DFT results

We ran r2SCAN+rVV10 with HSE06 band edges on Dy incorporated on the Cd sublattice in Cd₄ZnSe₅ (space group R3m, no. 160) (3a site at x = 0, y = 0, z = 0, growth conditions giving the lowest defect formation energy) and found that its formation energy E_f of the defect with charge +1 for a Fermi level at the top of the valence band is -0.34 eV and its formation energy E_f of the defect with charge 0 for a Fermi level at the top of the valence band is 1.21 eV.